Simulation summary

r2SCAN meta-GGA run on Ba2MgSeO6 (space group Fm-3m), at 600 K finished: frequency below which heat is carried (50%) = 72 cm-1, frequency below which heat is carried (90%) = 196 cm-1
r2SCAN+rVV10 run on AlOCl (space group Pca21), at 600 K finished: frequency below which heat is carried (50%) = 272 cm-1, frequency below which heat is carried (90%) = 444 cm-1
r2SCAN meta-GGA run on Ca6ZrS8 (space group Fm-3m), at 600 K finished: frequency below which heat is carried (50%) = 66 cm-1, frequency below which heat is carried (90%) = 184 cm-1
r2SCAN meta-GGA run on SrMgH4 (space group Cmc21), at 300 K finished: frequency below which heat is carried (50%) = 55 cm-1, frequency below which heat is carried (90%) = 247 cm-1